First-principles data

formula & space group & system & functional & E$_{vac}$ − E$_{VBM}$ [eV] \\
\hline
Ag2HgSiSe3Te & Cm & (010) surface, 4.2 Å film & DFT (PBEsol) & 5.34 \\
LuPS$_{4}$ & P2$_{1}$/c & (010)-oriented surface, outermost layer a half layer of S, subsurface a half layer of S, Lu, PS, 2 S, PS, Lu, 2 S, 2 S and Lu, from the bulk band edges & r²SCAN+rVV10 & 6.80 \\
La$_{3}$GaO$_{6}$ & Cmc2$_{1}$ & (110)-oriented surface & DFT (r2SCAN) & 4.96 \\
Ba$_{2}$AgTeO$_{6}$ & I4/m & (101)-oriented surface, outermost layer O, subsurface Ba, O and O, from the bulk band edges & DFT (r2SCAN) & 5.46 \\
PdHfF$_{6}$ & R$\bar{3}$ & (01$\bar{1}$2)-oriented surface & DFT (r2SCAN) & 8.33 \\
Cs$_{2}$SnBrI$_{3}$ & Immm & (100)-oriented surface, 14.4 Å film & hybrid DFT (HSE06) & 4.88 \\
SiSe$_{2}$ & P$\bar{4}$m2 & freestanding sheet, 1 layer & SCAN+rVV10 & 5.09 \\
Li2S & P63/mmc & (11-26) surface & r²SCAN+D4 & 4.57 \\
CsAg & Pm$\bar{3}$m & (321)-oriented surface & DFT (r2SCAN) & 2.01 \\
BaYNO & Pca21 & (100) surface, 3.6 Å film & hybrid DFT (HSE06) & 2.97 \\
Au$_{2}$Sb$_{3}$Xe$_{2}$F$_{19}$ & P$\bar{1}$ & (010)-oriented surface, outermost layer a half layer of F, subsurface Xe, from the bulk band edges & hybrid DFT (HSE06) & 8.37 \\
BaCrO4 & Pnma & (210) surface, ending in O over O and BaCrO2, from the bulk band edges & hybrid DFT (HSE06) & 8.74 \\